Computed values

compound & symmetry & functional & result \\
\hline
zinc-blende Si0.5Ge0.5 & - & GFN1-xTB (tight binding) & volume of the unit cell (8 atoms) 185.2 Å³ \\
silver tetraiodocadmate & No. 121 & DFT-PBEsol & volume of the unit cell 505.6 Å³; number of atoms in the cell 14; volume per atom 36.12 Å³ \\
alpha-cristobalite SiO2 & P41212 & BKS (force field) & volume of the unit cell (12 atoms) 158.1 Å³ \\
AgAuBe68 & P-6 & DFT-r2SCAN & volume of the unit cell 578.9 Å³; number of atoms in the cell 70 \\
Ca3RhC4 & No. 12 & DFT-r2SCAN & volume of the unit cell (Z = 2) 256.6 Å³; volume per atom 16.04 Å³ \\
Hf3Ge2 & No. 127 & r2SCAN+D3 & volume of the unit cell 185.0 Å³; number of atoms in the cell 10 \\
rock-salt tin(II) selenide & No. 225 & rev-vdW-DF2 & volume of the unit cell 217.8 Å³; number of formula units Z 4 \\
AuPd5As & No. 123 & SCAN & volume of the unit cell (Z = 1) 109.9 Å³; volume per atom 15.70 Å³ \\
MnFeCrS4 & Imma & DFT-r2SCAN & volume of the unit cell (28 atoms) 500.9 Å³ \\
In3NAs2 & P3m1 & PET-MAD-S 1.6 (machine-learned potential) & volume of the unit cell (Z = 1) 142.4 Å³; volume per atom 23.74 Å³ \\
Pa2W2O11 & No. 12 & DFT-r2SCAN & volume of the unit cell (Z = 2) 586.5 Å³ \\
SrPd5Ge3 & No. 63 & DFT-r2SCAN & volume of the unit cell (36 atoms) 660.6 Å³ \\
WRhPtPd & No. 99 & DFT-HSE06 & volume of the unit cell 59.16 Å³; number of atoms in the cell 4; volume per atom 14.79 Å³ \\
PtCdSn & No. 216 & DFT-PBE & volume of the unit cell (Z = 4) 268.9 Å³ \\
SrTcO3 & No. 12 & r2SCAN+D3(BJ)-ATM & volume of the unit cell (20 atoms) 298.1 Å³ \\
MgMnNi2N & No. 123 & SevenNet-0 (machine-learned potential) & volume of the unit cell 57.01 Å³; number of formula units Z 1; volume per atom 11.40 Å³ \\